DFT results

Cu2SbTe (space group P-6m2)
functional: r2SCAN
plasma energy: 7.35 eV
Fermi-surface rms average of vF: 9.95 ×10⁵ m/s
product of resistivity and mean free path: 9.38 ×10⁻¹⁶ Ω m²
minimum plasma frequency: 6.94 eV
largest principal plasma frequency: 8.11 eV
resistivity–mean free path product along the best axis: 7.95 ×10⁻¹⁶ Ω m²